DFT results

[r²SCAN+rVV10 shifted to the HSE06 gap] C2S2Cl4 in P21/c, No. 14: refractive index at 589 nm (at 18° from c) = 1.84, refractive index at 589 nm (along b) = 1.91, refractive index at 589 nm (at 27° from a) = 1.99
[r²SCAN shifted to the HSE06 gap+SOC] YbBr2 in Pbca, No. 61: refractive index at 589 nm (along a) = 2.01, refractive index at 589 nm (along b) = 2.02, refractive index at 589 nm (along c) = 2.03
[r²SCAN+rVV10 shifted to the HSE06 gap] ErYCBr2 in P3m1, No. 156: refractive index at 589 nm (across c) = 2.57, refractive index at 589 nm (along c) = 2.63
[r²SCAN shifted to the HSE06 gap] K2U2MoO10 in P21/c, No. 14: refractive index at 589 nm (at 6° from a) = 1.91, refractive index at 589 nm (along b) = 1.92, refractive index at 589 nm (nearly perpendicular to the ab plane) = 1.93
[r²SCAN shifted to the HSE06 gap] La4Si2O7Se3 in I41/amd, No. 141: refractive index at 589 nm (across c) = 2.33, refractive index at 589 nm (along c) = 2.31
[r²SCAN+rVV10 shifted to the HSE06 gap] Na2LiNp3Se6 in C2/m: refractive index at 589 nm (nearly perpendicular to the ab plane) = 2.51, refractive index at 589 nm (at 44° from a) = 3.38, refractive index at 589 nm (at 45° from b) = 3.36
[r²SCAN shifted to the HSE06 gap] CaSc2HfO6 in R3, No. 146: refractive index at 589 nm (across c) = 2.00, refractive index at 589 nm (along c) = 1.94
[r²SCAN shifted to the HSE06 gap] RbAsF4 in P21, No. 4: refractive index at 589 nm (at 12° from c) = 1.48, refractive index at 589 nm (along b) = 1.51, refractive index at 589 nm (at 33° from a) = 1.55
[r²SCAN+U shifted to the HSE06 gap] ZnMnCr2F8 in C2/m, No. 12: refractive index at 589 nm (along b) = 1.53, refractive index at 589 nm (at 29° from a) = 1.55, refractive index at 589 nm (at 24° from c) = 1.58
[r²SCAN shifted to the HSE06 gap] Sr2Zr7O16 in R-3, No. 148: refractive index at 589 nm (across c) = 2.06, refractive index at 589 nm (along c) = 2.11
[r²SCAN shifted to the HSE06 gap] LaBiO4 in C2/c, No. 15: refractive index at 589 nm (nearly perpendicular to the bc plane) = 2.27, refractive index at 589 nm (along b) = 2.28, refractive index at 589 nm (at 8° from c) = 2.35
[r²SCAN shifted to the HSE06 gap+SOC] CsPb2IF4 in P4/mmm, No. 123: refractive index at 589 nm (across c) = 2.14, refractive index at 589 nm (along c) = 2.01
[r²SCAN+U shifted to the HSE06 gap] K2CeAlSi4O12 in C2/c, No. 15: refractive index at 589 nm (at 10° from a) = 1.55, refractive index at 589 nm (at 44° from c) = 1.55, refractive index at 589 nm (along b) = 1.56
[r²SCAN shifted to the HSE06 gap] GaCr3HfSe8 in R3m: refractive index at 589 nm (across c) = 3.64, refractive index at 589 nm (along c) = 3.90
[r²SCAN shifted to the HSE06 gap] Sr2PtSbO6 in C2/m, No. 12: refractive index at 589 nm (at 3° from a) = 2.02, refractive index at 589 nm (nearly perpendicular to the ab plane) = 2.59, refractive index at 589 nm (along b) = 5.57
[r²SCAN shifted to the HSE06 gap] NaGeAsO5 in C2/c: refractive index at 589 nm (at 3° from a) = 1.83, refractive index at 589 nm (along b) = 1.85, refractive index at 589 nm (nearly perpendicular to the ab plane) = 1.87
[r²SCAN+U shifted to the HSE06 gap] MnAl2TeO8 in Cmmm: refractive index at 589 nm (along a) = 2.24, refractive index at 589 nm (along b) = 2.03, refractive index at 589 nm (along c) = 2.21
[r²SCAN+U+rVV10 shifted to the HSE06 gap] CsAgFeCl6 in C2, No. 5: refractive index at 589 nm (at 37° from a) = 1.66, refractive index at 589 nm (at 41° from c) = 2.07, refractive index at 589 nm (at 9° from b) = 2.31
[r²SCAN shifted to the HSE06 gap] AgMgCr2O8 in C2/m: refractive index at 589 nm (at 3° from c) = 1.24, refractive index at 589 nm (nearly perpendicular to the bc plane) = 1.97, refractive index at 589 nm (along b) = 2.30
[r²SCAN shifted to the HSE06 gap] RuAsP in Pmn21, No. 31: refractive index at 589 nm (along a) = 4.62, refractive index at 589 nm (along b) = 5.24, refractive index at 589 nm (along c) = 5.56
[r²SCAN+rVV10 shifted to the HSE06 gap] Rb2BaCdSb2 in Pmc21, No. 26: refractive index at 589 nm (along a) = 4.22, refractive index at 589 nm (along b) = 3.52, refractive index at 589 nm (along c) = 3.77
[r²SCAN+rVV10 shifted to the HSE06 gap] C14H26CdN2O12 in P-1, No. 2: refractive index at 589 nm (at 20° from a) = 1.49, refractive index at 589 nm (at 23° from b) = 1.75, refractive index at 589 nm (at 31° from c) = 1.87
[r²SCAN shifted to the HSE06 gap] SrSeO3 in P21/c, No. 14: refractive index at 589 nm (at 9° from a) = 1.73, refractive index at 589 nm (along b) = 1.83, refractive index at 589 nm (nearly perpendicular to the ab plane) = 1.88
[r²SCAN shifted to the HSE06 gap] ScAsTe in Pnma, No. 62: refractive index at 589 nm (along a) = 5.01, refractive index at 589 nm (along b) = 4.40, refractive index at 589 nm (along c) = 4.92
[r²SCAN shifted to the HSE06 gap] Zr3Ni4Bi2Sb2 in I-42m: refractive index at 589 nm (across c) = 5.15, refractive index at 589 nm (along c) = 4.47
[r²SCAN+rVV10 shifted to the HSE06 gap] ordered Rb0.5Na0.5TlCl2 in P2/m, No. 10: refractive index at 589 nm (at 7° from a) = 1.87, refractive index at 589 nm (along b) = 1.87, refractive index at 589 nm (nearly perpendicular to the ab plane) = 1.89
[r²SCAN+U shifted to the HSE06 gap] Ca2TaMoO6 in P21/m, No. 11: refractive index at 589 nm (along b) = 2.30, refractive index at 589 nm (at 18° from a) = 2.44, refractive index at 589 nm (at 18° from c) = 2.47
[r²SCAN shifted to the HSE06 gap] Cs2KTl3F6 in C2/m: refractive index at 589 nm (at 24° from c) = 1.76, refractive index at 589 nm (at 36° from a) = 1.78, refractive index at 589 nm (along b) = 1.79
[r²SCAN+U shifted to the HSE06 gap] RbFeF4 in P4/mmm, No. 123: refractive index at 589 nm (across c) = 1.51, refractive index at 589 nm (along c) = 1.53
[r²SCAN+rVV10 shifted to the HSE06 gap] Ag2SnSe3 in Fdd2, No. 43: refractive index at 589 nm (along a) = 3.49, refractive index at 589 nm (along b) = 3.58, refractive index at 589 nm (along c) = 3.68
[r²SCAN shifted to the HSE06 gap+SOC] TlLaTeS in R-3m, No. 166: refractive index at 589 nm (across c) = 3.58, refractive index at 589 nm (along c) = 3.75
[r²SCAN shifted to the HSE06 gap] Rb2SnO3 in Cmcm, No. 63: refractive index at 589 nm (along a) = 1.76, refractive index at 589 nm (along b) = 1.76, refractive index at 589 nm (along c) = 1.78